ordered SrAu2In1.5Ga0.5 (space group P-4m2)
functional: DFT (r2SCAN)
ε_2 at 3 eV excluding the intraband (Drude) term: 4.7
ε_2 at 5 eV excluding the intraband (Drude) term: 5.1

SrCuSbOSe2 (space group P2_1/m), positive charge carriers (holes)
functional: HSE06+SOC
S (600 K, doping 1e+18 cm⁻³): 729 μV K⁻¹
S (600 K, doping 1e+19 cm⁻³): 531 μV K⁻¹
S (600 K, doping 1e+20 cm⁻³): 333 μV K⁻¹
S (600 K, doping 1e+21 cm⁻³): 142 μV K⁻¹

(0001) Ti6O surface (space group P-31c), terminated by O over 3 Ti
functional: DFT (r2SCAN)
work function Φ: 4.04 eV

fergusonite LaNbO4, Zr on the La site
functional: r²SCAN with HSE06 band edges
remark: further charges may be stable
PL band width W(300 K) for hole capture by the 0 state: 0.66 eV

Sr2FeNbO6 (space group P2_1/c), neutral O vacancy defect (site 3 of 3), 40-atom cell, chemical potentials of the pure elements
functional: DFT-PBEsol
remark: not the ground state
E_f: 3.78 eV

RbTlAgBr6 (space group C2)
functional: r²SCAN+rVV10
V/N: 35.1 Å3/atom

Gd2GeCl2 (space group P-3m1)
functional: r²SCAN+rVV10
magnitude of the Ge quadrupole coupling constant: 5.07 MHz
Ge NQR frequency ν_NQR (highest line): 0.843 MHz
chlorine electric field gradient (V_zz): -1.98 ×10²¹ V/m²
(V_xx − V_yy)/V_zz at the Cl site: 0.02
magnitude of the Cl quadrupole coupling constant: 3.92 MHz
Cl NQR frequency ν_NQR (highest line): 1.96 MHz

KBa2Ni2F9 (space group R3m)
functional: r²SCAN+U
magnetic Curie temperature: 36 K
molecular-field ordering temperature: 102 K
paramagnetic Curie–Weiss temperature: -108 K
magnon band width: 26 meV

ordered W0.5Mo0.5O3 (space group R3m)
functional: DFT (r2SCAN)
enthalpy of formation: -2.17 eV per atom

Ba2Lu2O5 (space group P4/mmm)
functional: HISS+SOC
compression modulus: 110 GPa

Li2GeF6 (space group P42/mnm), interstitial Li, in the growth that favours it most
functional: r²SCAN with HSE06 band edges
remark: further charges may be stable
defect formation energy E^f for a mid-gap Fermi level: -0.20 eV

Y3NiSn3 (space group C2/m)
functional: r²SCAN+rVV10, harmonic
one-dimensional root-mean-square displacement of tin at 298 K from dispersion-corrected r2SCAN: 0.0851 Å